Computed values

Task: estimate the DFT-r2SCAN result for orthorhombic Ti$_{2}$Ta$_{3}$Al$_{3}$ in Pmmm, no. 47.
Answer: spectral width of the hyperbolic regime 0.00 eV and mean imaginary part of the interband dielectric function from 800 to 2500 nm 48

Task: estimate the WC result for triclinic MgFe$_{2}$P$_{2}$O$_{8}$ in P1, no. 1.
Answer: maximum site-projected spin moment 3.528 μB

Task: estimate the DFT-r2SCAN result for tetragonal Mg$_{2}$CdZn$_{2}$S$_{5}$ in I$\bar{4}$m2, no. 119 (evaluated at temperature T = 300 K).
Answer: 50% quantile of the κ$_{L}$-weighted phonon frequency distribution for a 100 nm grain size 73 cm-1 and 90% quantile of the κ$_{L}$-weighted phonon frequency distribution for a 100 nm grain size 156 cm-1

Q: What does r2SCAN with HSE06 band edges give for a Mg$_{La}$ center in tetragonal SrLaGaO$_{4}$ in I4mm, no. 107 (at the allowed chemical potentials that minimize its formation energy) (remark: further charges may be stable)?
A: The defect formation energy of the +1 charge state for E$_{F}$ at the valence band edge is 2.85 eV, the defect formation energy of the 0 charge state for E$_{F}$ at the valence band edge is 2.52 eV and the defect formation energy of the -1 charge state for E$_{F}$ at the valence band edge is 4.10 eV.

Q: What does DFT-r2SCAN give for Sr2Al3Si4 in Cmce?
A: The DOS(E$_{F}$) is 0.34 per eV per atom.

Q: What does DFT-r2SCAN give for cubic Ca$_{6}$Ga$_{2}$NF in Fm$\bar{3}$m, no. 225?
A: The mean atoms-in-molecules (AIM) basin volume for Ca is 15.4 Å³, the mean atoms-in-molecules (AIM) basin volume for Ga is 51.4 Å³, the mean atoms-in-molecules (AIM) basin volume for N is 18.2 Å³ and the mean atoms-in-molecules (AIM) basin volume for F is 14.6 Å³.

Task: estimate the DFT-r2SCAN result for tetragonal Ca$_{4}$Tl$_{3}$Sn in P4/mmm, no. 123.
Answer: ε$_{2}$^inter(3 eV) 7.5 and ε$_{2}$^inter(5 eV) 5.6

Task: estimate the r2SCANh result for cubic Ba$_{6}$ZrO$_{8}$ in Fm$\bar{3}$m, no. 225.
Answer: calculated smallest direct gap 3.741 eV

Task: estimate the r2SCAN+rVV10 result for trigonal CsTl$_{2}$Bi$_{2}$Cl$_{9}$ in P$\bar{3}$m1, no. 164.
Answer: energy separation between the two highest valence bands 1.08 eV

Task: estimate the r2SCAN+U result for orthorhombic KNiRhF$_{5}$ in Imma, no. 74.
Answer: d$_{NN}$(Ni–F) 1.98 Å, d$_{NN}$(Rh–F) 1.99 Å and d$_{NN}$(K–F) 2.70 Å

Task: estimate the DFT-r2SCAN result for tetragonal Pt$_{5}$GeAs in P4/mmm, no. 123.
Answer: mean atoms-in-molecules (AIM) basin volume for Pt 17.3 Å³, mean atoms-in-molecules (AIM) basin volume for Ge 12.3 Å³ and mean atoms-in-molecules (AIM) basin volume for As 12.9 Å³

Task: estimate the DFT-PBEsol result for Y6C2NO3 in C2/m (at 4 GPa).
Answer: electronic DOS in a window of about ±0.4 eV centered on the Fermi energy 0.132 states/eV per atom

Task: estimate the DFT-r2SCAN result for monoclinic Zr$_{2}$Pd$_{2}$Al in C2/c, no. 15.
Answer: elastic constant C$_{11}$ 229 GPa, elastic constant C$_{12}$ 116 GPa, elastic constant C$_{13}$ 99.9 GPa, elastic constant C$_{22}$ 168 GPa, elastic constant C$_{23}$ 131 GPa and elastic constant C$_{33}$ 201 GPa

Q: What does r2SCAN+U shifted to the HSE06 gap give for rhombohedral Ni$_{3}$Sn$_{2}$V(PO$_{4}$)$_{6}$ in R3, no. 146?
A: The long-wavelength refractive index is 1.80, the electronic contribution to the dielectric constant is 3.22, the index of refraction n for 589 nm light is 1.85, the birefringence in the long-wavelength limit is 0.062, the birefringence (λ = 589 nm) is 0.064 and the E$_{onset}$ (direct absorption, α = 1/μm) is 2.69 eV.

Q: What does DFT-r2SCAN give for orthorhombic YMnAl in Imma, no. 74?
A: The ħω_p is 3.66 eV, the √⟨v_F²⟩ is 3.56 ×10⁵ m/s, the product of electrical resistivity ρ and carrier mean free path λ is 14.6 ×10⁻¹⁶ Ω m², the smallest principal plasma frequency is 3.41 eV, the maximum plasma frequency is 3.87 eV and the electrical resistivity times electron mean free path (ρ·λ) for transport along the best axis is 13.6 ×10⁻¹⁶ Ω m².

Task: estimate the DFT-r2SCAN result for orthorhombic NaLa$_{4}$Te$_{5}$ in Immm, no. 71.
Answer: formation energy from the elements -1.8 eV/atom

Task: estimate the DFT-r2SCAN result for triclinic K$_{2}$Ca$_{3}$Si$_{3}$O$_{10}$ in P$\bar{1}$, no. 2.
Answer: energy separation between the two highest valence bands 0.13 eV

Q: What does r2SCAN+U+rVV10 give for trigonal KLiFe$_{2}$Br$_{8}$ in P$\bar{3}$, no. 147?
A: The volume is 30 Å³ per atom.

Q: What does DFT (LDA) give for gray As in R$\bar{3}$m, no. 166 (uniaxial [11$\bar{2}$0] strain of -1%) (remark: without LO-TO splitting)?
A: The highest-frequency Γ mode without LO–TO splitting is 234 cm-1.
Experiment gives unstrained As (R-3m) a highest zone-centre phonon of 257 cm⁻¹ (A1g mode, crystalline As, Raman spectroscopy).

Task: estimate the r2SCAN with HSE06 band edges result for a Te$_{Pd}$ center in trigonal BaPdTeO$_{6}$ in P312, no. 149 (chemical potentials set by the host's decomposition products) (remark: further charges may be stable).
Answer: defect formation energy of the +2 charge state for E$_{F}$ at the valence band edge -3.46 eV, defect formation energy of the +1 charge state for E$_{F}$ at the valence band edge -1.08 eV and defect formation energy of the 0 charge state for E$_{F}$ at the valence band edge 1.08 eV

Task: estimate the r2SCAN+rVV10 with HSE06 band edges result for Er on Ba's site in BaGa2Se4 in Cccm (remark: 4f levels left out).
Answer: donor level (+/0) above E$_{v}$ 2.75 eV and donor level (+/0) below E$_{c}$ 0.06 eV

Q: What does DFT-r2SCAN give for the 99Ru Mössbauer spectrum of monoclinic Cu$_{2}$Ru$_{3}$O$_{8}$ in C2/m, no. 12?
A: The mean isomer shift δ with respect to metallic ruthenium is -0.25 mm/s.

Q: What does DFT-r2SCAN give for tetragonal SrTiPt in P4/nmm, no. 129?
A: The shear modulus of elasticity is 25.1 GPa, the Young's modulus (Y) is 65.0 GPa, the Poisson coefficient is 0.30, the density is 7.34 g/cm3, the bulk modulus B is 45.9 GPa and the universal anisotropy is 1.0.

Task: estimate the DFT-PBEsol result for tetragonal CdAl$_{2}$S$_{4}$ in P$\bar{4}$2m, no. 111.
Answer: lowest ω$_{opt}$(Γ) (< 0 if imaginary) 82.32 cm-1